GGA-PBEsol gives RuP (space group Immm) a unit cell volume of 107.0 Å³, a number of formula units Z of 4 and a volume per atom of 13.37 Å³.
r2SCAN+U gives FeP₃O₉ (ferric metaphosphate) (space group #9) a unit cell volume (Z = 12) of 1913 Å³ and a volume per atom of 12.26 Å³.
PBEsol+U gives delafossite PdCoO₂ (space group #166) a unit cell volume (hexagonal axes) of 121.1 Å³ and a number of atoms in the cell of 12.
PET-OMat-S (machine-learned potential) predicts that Fe2SeTe (space group P-3m1) has a unit cell volume of 141.3 Å³ and a number of formula units Z of 2.
GGA-PBEsol gives Mg₄NSbCl₂ (space group #119) a unit cell volume (Z = 2) of 310.5 Å³.
PBE+D3(BJ) gives WSSe (space group #156) a unit cell volume (12 atoms) of 223.1 Å³.
PET-OMat-S (machine-learned potential) gives Hg3ZnCdSeTe4 (space group Cm) a unit cell volume of 678.9 Å³, a number of atoms in the cell of 20 and a volume per atom of 33.94 Å³.
r2SCAN+U gives weberite-type Na₂MgCrF₇ a unit cell volume of 537.7 Å³ and a number of formula units Z of 4.
optB86b-vdW gives Tl2In (space group Immm) a unit cell volume of 170.6 Å³ and a number of formula units Z of 2.
r2SCAN+rVV10 predicts that BiSbSe2Te (space group R3m) has a unit cell volume (hexagonal axes, 15 atoms) of 449.7 Å³.
optB88-vdW gives Y₂PbTiO₆ (space group #155) a unit cell volume (hexagonal axes) of 452.9 Å³, a number of atoms in the cell of 30 and a volume per atom of 15.10 Å³.
r2SCAN meta-GGA predicts that Mg2Ga7Al2 (space group P-1) has a unit cell volume (11 atoms) of 209.6 Å³.